BiSbAs2 (P3m1)
functional: r²SCAN+rVV10
unit cell volume (4 atoms): 116.0 Å³

indium monosulfide (No. 58)
functional: MACE-MPA-0 (machine-learned potential)
volume of the unit cell (8 atoms): 199.4 Å³

SrVAs2 (P21/c)
functional: PET-OMat-S (machine-learned potential)
cell volume V (16 atoms): 437.6 Å³
volume per atom: 27.35 Å³

BaCuAl2 (R-3m)
functional: DFT-PBEsol
unit-cell volume (hexagonal axes): 286.4 Å³
number of formula units Z: 3
volume per atom: 23.87 Å³

rock-salt RbI (Fm-3m)
functional: DFT-HSE06
unit cell volume: 413.3 Å³
number of atoms in the cell: 8

Ti₂PtAl₃ (No. 156)
functional: DFT-PBEsol
cell volume (6 atoms): 95.81 Å³
volume per atom: 15.97 Å³

HfTi₂Ga (No. 123)
functional: DFT-r2SCAN
unit cell volume: 70.00 Å³
number of atoms in the cell: 4

rubidium tribromide (No. 139)
functional: PET-MAD-S 1.6 (machine-learned potential)
cell volume V: 279.4 Å³
number of atoms in the cell: 8
volume per atom: 34.93 Å³

ZrTi₃N₄ (No. 47)
functional: DFT-PBEsol
volume of the conventional unit cell: 79.90 Å³
number of formula units Z: 1

Au₂InSb (No. 11)
functional: DFT-PBE
volume of the conventional unit cell: 185.0 Å³
number of formula units Z: 2

MoPd₈ (No. 139)
functional: MACE-MPA-0 (machine-learned potential)
volume of the conventional unit cell (18 atoms): 276.5 Å³
volume per atom: 15.36 Å³

Ag2ZrTeO6 (C2/m)
functional: r²SCAN+rVV10
unit cell volume: 243.4 Å³
number of formula units Z: 2
volume per atom: 12.17 Å³

HfSn₃O₈ (No. 21)
functional: SevenNet-0+D3(BJ) (machine-learned potential)
unit-cell volume (Z = 2): 336.4 Å³

magnesium oxide
functional: DFT-PBE
cell volume V (8 atoms): 78.63 Å³

ZrCo2Sn (I4/mmm)
functional: PET-OMat-S (machine-learned potential)
cell volume (Z = 2): 124.8 Å³

DyAuSn (P63mc)
functional: MACE-MPA-0 (machine-learned potential)
cell volume V (Z = 2): 143.3 Å³

fluorite-type barium chloride
functional: RPBE
volume of the unit cell: 425.1 Å³
number of formula units Z: 4

IrGe2 (I4/mcm)
functional: PET-OMat-S (machine-learned potential)
cell volume V: 196.3 Å³
number of atoms in the cell: 12

Zr5AgSb3 (P63/mcm)
functional: DFT-PBE
unit-cell volume (18 atoms): 389.0 Å³

ordered AgAl₀.₂₅Ga₀.₇₅Se₂ (No. 5)
functional: DFT-r2SCAN
unit cell volume: 793.0 Å³
number of atoms in the cell: 32

SnGeS₃ (No. 162)
functional: rVV10
cell volume V (Z = 2): 236.8 Å³
volume per atom: 23.68 Å³

ThGeTe4 (Cmc21)
functional: r²SCAN+rVV10
unit-cell volume (24 atoms): 809.3 Å³

ordered Cs₀.₅Rb₀.₅BaAs₀.₅Sb₀.₅ (No. 99)
functional: DFT-r2SCAN
conventional cell volume: 292.8 Å³
number of atoms in the cell: 6
volume per atom: 48.81 Å³

Mg₃CuGa₃Ge₂ (No. 189)
functional: rVV10
cell volume V: 168.7 Å³
number of formula units Z: 1
volume per atom: 18.74 Å³

FeCo₂In₂Ga₂ (No. 69)
functional: DFT-r2SCAN
remark: doubtful
cell volume V (Z = 4): 433.2 Å³
volume per atom: 15.47 Å³

Pd₅TlSe (No. 123)
functional: DFT-r2SCAN
unit cell volume (7 atoms): 118.1 Å³

BaSrCuGa (No. 160)
functional: DFT-PBEsol
unit cell volume (hexagonal axes): 407.2 Å³
number of atoms in the cell: 12

Fe2Co3Ni2 (C2/m)
functional: DFT-r2SCAN
volume of the conventional unit cell: 154.3 Å³
number of atoms in the cell: 14

Lu₂ZrSb₂ (No. 129)
functional: r²SCAN+rVV10
volume of the unit cell: 768.6 Å³
number of atoms in the cell: 30

NaLiS (No. 62)
functional: r²SCAN+rVV10
volume of the conventional unit cell: 201.6 Å³
number of atoms in the cell: 12

zinc germanium arsenide (No. 115)
functional: PET-OMAD-S (machine-learned potential)
volume of the conventional unit cell (4 atoms): 89.81 Å³

δ-GaSe (P63mc)
functional: MACE-MPA-0+D3(BJ) (machine-learned potential)
cell volume V (Z = 8): 395.4 Å³
volume per atom: 24.71 Å³